DFT results

Compound & Functional & Result \\
\hline
silicon with boron and phosphorus concentrations of 10^19.9 and 10^16 cm⁻³ respectively, grown at 1100 °C under a hydrogen partial pressure of 10^−4 bar and post-annealed at 600 °C & VASP (PBEsol with hybrid band edges) & log10 of the holes per cm³ 19.90; acceptor level 0.0274 eV; supersaturation 0.0638 eV \\
CuInSe₂ with Mg impurities at 10^18 cm⁻³, obtained under growth conditions of T = 950 °C, anion share 0.8 and Cu share 1 & VASP (PBEsol with hybrid band edges) & log10 of the holes per cm³ 18.14; log10 of the compensating charge per cm³ 19.86 \\
GaSb, doped with 10^19.7 cm⁻³ Zn, grown at 700 °C with anion share 0.5 and 10^−2.5 bar of hydrogen, annealed at 375 °C & VASP (PBEsol) & log10 of the holes per cm³ 19.78; log10 of the compensating charge per cm³ 15.17; log10 of the solubility per cm³ 20.69; supersaturation -0.589 eV \\
MoS₂ grown at 675 °C (anion share 1) with Ta at a doping level of 10^20 cm⁻³ & VASP (PBEsol with hybrid band edges) & log10 of the holes per cm³ 18.80; acceptor level 0.190 eV; log10 of the solubility per cm³ 20.03; supersaturation -0.0111 eV \\